Sr2SnNbO6 [P4/mmm] was studied in PBE, where its cell volume V (10 atoms) equals 138.9 Å³.